Crystal	Symmetry	Method	Remark	Result
lead titanium hafnium oxide (Pb<sub>2</sub>TiHfO<sub>6</sub>)	P4mm, tetragonal	MACE-MPA-0 (machine-learned potential)	-	unit cell volume 138.2 Å³; number of atoms in the cell 10; volume per atom 13.82 Å³
Fe-Co compound Fe<sub>2</sub>Co<sub>3</sub>	I4/mmm, tetragonal	DFT (r2SCAN)	-	unit cell volume (Z = 2) 113.1 Å³
TiP2O6F2	P-3m1	DFT (LDA)	doubtful: it relaxed to a cell whose proportions differ from the given one's by over 8%	unit cell volume (Z = 1) 125.1 Å³
strontium niobium oxide (Sr<sub>2</sub>NbO<sub>4</sub>)	I4/mmm, tetragonal	DFT (PBEsol)	-	unit cell volume (14 atoms) 200.6 Å³
LiBiSi<sub>2</sub>O<sub>6</sub>	C2/c, monoclinic	DFT (r2SCAN)	-	unit cell volume 465.6 Å³; number of formula units Z 4
CoNiTe2O2	P4mm	OFR2	-	unit cell volume 104.6 Å³; number of atoms in the cell 6
CsLiTl2Se2	Pmc21	r2SCAN+rVV10	-	unit cell volume 377.8 Å³; number of atoms in the cell 12
Nb-W compound NbW<sub>2</sub>	P-3m1, trigonal	PET-OMAD-S (machine-learned potential)	-	unit cell volume 48.70 Å³; number of formula units Z 1; volume per atom 16.23 Å³
KHf2(AsO4)3	R-3c	r2SCAN+rVV10	-	unit cell volume (hexagonal axes) 1730 Å³; number of formula units Z 6
PbSiCSn	R3m, rhombohedral	rVV10	-	unit cell volume (hexagonal axes) 250.6 Å³; number of formula units Z 3
In3Te2	R-3m	PET-MAD-S 1.6 (machine-learned potential)	-	unit cell volume (hexagonal axes, 15 atoms) 460.4 Å³
Cs2AuBi	Cmme	DFT (r2SCAN)	-	unit cell volume (Z = 4) 736.3 Å³
Zn<sub>2</sub>PI	I-42d, tetragonal	DFT (r2SCAN)	-	unit cell volume (16 atoms) 410.9 Å³
calcium molybdenum nitride (CaMo<sub>3</sub>N<sub>6</sub>)	P6<sub>3</sub>/mcm, hexagonal	r2SCAN+rVV10	-	unit cell volume 260.4 Å³; number of formula units Z 2
B-V<sub>2</sub>O<sub>5</sub>	-	r2SCAN+U	-	unit cell volume (Z = 4) 285.6 Å³
hafnium uranium nitride (Hf<sub>3</sub>UN<sub>4</sub>)	Pm-3m, cubic	HISS	-	unit cell volume 96.86 Å³; number of formula units Z 1; volume per atom 12.11 Å³